formula; space group; method; calculated fundamental gap at the DD-RSH-CAM level [eV]
AlV(P2O7)2; P-1; DD-RSH-CAM; 4.16